{"compound": "ThVO3", "space_group": "Pnma", "system": "double counting: following, bands: r2scan, kelvin: 600", "method": "r²SCAN+DMFT at 600 K, paramagnetic", "gap of the paramagnet by DMFT [eV]": 2.9, "paramagnet's largest lasting local moment along one axis by DMFT [μB]": 2.85, "largest instantaneous local moment along one axis by DMFT [μB]": 2.94}